{"formula": "triclinic ReTeSe", "sg": "P-1, no. 2", "xc": "r²SCAN+rVV10", "cell volume V (12 atoms) [Å³]": 277.8}
{"formula": "Pb2SnSTeSe", "sg": "Cmcm", "xc": "r2SCAN meta-GGA", "cell volume V [Å³]": 721.4, "number of formula units Z": 4, "volume per atom [Å³]": 30.06}